First-principles data

Calculations on the Pt (001)–CaF₂ (111) interface with r2SCAN+rVV10 with HSE06 band edges yield an n-SBH of 4.79 eV.
Calculations on a SrGa₄ (101) contact to AlF₃ (112̄0) with r2SCAN+rVV10 with HSE06 band edges (remark: this method failed a lab check: a barrier's change between two metals on one substrate) yield an n-SBH of 1.68 eV and a p-SBH of 9.07 eV.
With r2SCAN+rVV10 with HSE06 band edges, we obtain for the CuPd (110)–TiO2-terminated SrTiO₃ (001) interface an n-SBH of 0.57 eV.
With r2SCAN+rVV10 with HSE06 band edges, we obtain for Ccce AuSn4(010) on I4/mmm Ba2SnO4(001) (remark: this method failed a lab check: a barrier's change between two metals on one substrate) an n-SBH of 1.44 eV and a p-SBH of 2.98 eV.
With r2SCAN with HSE06 band edges, we obtain for Ti₅Si₃/ZnTe (001) (remark: this method failed a lab check: a barrier's change between two contacts on one III–V crystal; this method failed a lab check: a barrier's change between two nitrides or other such compounds on Si or Ge) an n-SBH of 1.32 eV and a p-SBH of 0.640 eV.
With r2SCAN with HSE06 band edges, we obtain for YGa on AlGaN2(0001) (remark: this method failed its lab check) an n-SBH of 0.97 eV and a p-SBH of 3.21 eV.
With r2SCAN+rVV10 with HSE06 band edges, we obtain for a Cu (110) contact to P₂O₅ (100) (remark: this method failed a lab check: a barrier's change between two metals on one substrate) an n-SBH of 0.615 eV and a p-SBH of 6.99 eV.
Calculations on P4/mmm CoPt(101) on Pnma MgB4(001) with r2SCAN+rVV10 with HSE06 band edges (remark: this method failed a lab check: a barrier's change between two metals on one substrate) yield an n-SBH of 0.78 eV and a p-SBH of -0.10 eV.
Calculations on an Al (110) contact to YTaO₄ (010), fit 2 with r2SCAN+rVV10 with HSE06 band edges (remark: this method failed a lab check: a barrier's change between two metals on one substrate) yield an n-SBH of 0.365 eV and a p-SBH of 5.27 eV.
Calculations on the Ru (0001)–SrF₂ (111) interface with r2SCAN+rVV10 with HSE06 band edges yield an n-SBH of 3.61 eV.
Calculations on Eu/Si (110) with r2SCAN with HSE06 band edges yield an n-SBH of 0.58 eV and a p-SBH of 0.54 eV.
With r2SCAN+rVV10 with HSE06 band edges, we obtain for the Cu₃Au (111)–La₂SiO₅ (1̄01) interface an n-SBH of 3.04 eV.
With r2SCAN with HSE06 band edges, we obtain for Sc₅Sn₃/AlAs (110) (remark: this method failed its lab check) an n-SBH of 0.31 eV and a p-SBH of 1.68 eV.
With r2SCAN with HSE06 band edges, we obtain for TaAl₃/InAlP₂ (110) (remark: this method failed its lab check) an n-SBH of 0.82 eV and a p-SBH of 1.42 eV.
With r2SCAN with HSE06 band edges, we obtain for Pt₃Sn/6H-SiC (0001) (remark: this method failed its lab check) an n-SBH of 1.52 eV and a p-SBH of 1.39 eV.
With r2SCAN+rVV10 with HSE06 band edges, we obtain for P63/mmc Zr3Al3C5(0001) on Pnma GeSe(100) (remark: this method failed a lab check: a barrier's change between two metals on one substrate) an n-SBH of 0.0817 eV and a p-SBH of 1.25 eV.